Calculated properties

Crystal  Symmetry  Functional  Remark  Result
hexagonal KGeBi  P63mc, #186  GAM  -  cell volume V 228.4 Å³; number of formula units Z 2; volume per atom 38.07 Å³
orthorhombic Ca2B3F12Cl  C2221, #20  r²SCAN  -  unit-cell volume (Z = 4) 1076 Å³
trigonal Ru7Ti5  P-3m1, #164  r²SCAN  -  unit cell volume 183.2 Å³; number of formula units Z 1
rhombohedral Pd3Ca2Ge  R-3m, #166  r²SCAN+rVV10  -  volume of the conventional unit cell (hexagonal axes) 331.7 Å³; number of atoms in the cell 18; volume per atom 18.43 Å³
rhombohedral KRb4H5  R-3m, #166  PET-OMAD-S (machine-learned potential)  -  unit cell volume (hexagonal axes) 760.8 Å³; number of formula units Z 3; volume per atom 25.36 Å³
orthorhombic Cu3Mo4  Fmmm, #69  HISS  doubtful: it relaxed to a cell whose proportions differ from the given one's by over 8%  unit cell volume 389.0 Å³; number of formula units Z 4
tetragonal RuCuCaGe2  I-4m2, #119  PET-OMat-S (machine-learned potential)  -  volume of the unit cell 179.6 Å³; number of atoms in the cell 10; volume per atom 17.96 Å³
Cs2AlGaH4  Pm  MACE-MPA-0 (machine-learned potential)  -  cell volume V (8 atoms) 190.2 Å³
trigonal Ga3AgLa2  P3m1, #156  HISS+SOC  -  cell volume V 143.9 Å³; number of atoms in the cell 6
monoclinic Zn3Cd2TeSSe3  Pm, #6  N12  -  unit cell volume 503.1 Å³; number of formula units Z 2
C10H12FNO3  P21  r²SCAN+rVV10  -  cell volume 479.0 Å³; number of atoms in the cell 54
cubic FeHfSr2O6  Fm-3m, #225  rMS-RPBEl  -  unit cell volume 495.5 Å³; number of formula units Z 4
köttigite (Zn3(AsO4)2·8H2O)  -  r²SCAN+rVV10  -  volume of the conventional unit cell 606.1 Å³; number of atoms in the cell 74
chalcopyrite GaCuSe2  I-42d, #122  r²SCAN+D3(BJ)-ATM  -  unit-cell volume 344.8 Å³; number of formula units Z 4; volume per atom 21.55 Å³
tetragonal Pt3MnLa2Ge4  P-4m2, #115  r²SCAN  -  cell volume V 195.6 Å³; number of formula units Z 1; volume per atom 19.56 Å³
β-AlCo  -  RPBE  -  cell volume (Z = 1) 23.70 Å³
monoclinic Ti5AmSr4O15  C2/m, #12  r²SCAN+U  -  cell volume V (50 atoms) 598.5 Å³; volume per atom 11.97 Å³
cubic PdSi  P213, #198  r²SCAN  -  unit-cell volume (8 atoms) 113.6 Å³; volume per atom 14.19 Å³
orthorhombic MoTi  Cmmm, #65  GGA-PBE  -  cell volume 63.79 Å³; number of formula units Z 2
trigonal ordered CuGa0.5Al0.5O2  P-3m1, #164  GGA-PBEsol  -  unit cell volume (8 atoms) 83.18 Å³
hexagonal Ba2LiSbTe  P-6m2, #187  r²SCAN+rVV10  -  unit-cell volume (Z = 1) 182.3 Å³
Li3Al2Nb3O12  R3  r²SCAN  -  unit-cell volume (hexagonal axes, Z = 3) 598.8 Å³
monoclinic Cu2Li4SbAsS8  Cm, #8  r²SCAN  -  volume of the unit cell 633.0 Å³; number of atoms in the cell 32
rhombohedral Cd2RbBO3BrCl  R3, #146  Hartree-Fock  -  unit cell volume (hexagonal axes) 766.4 Å³; number of formula units Z 3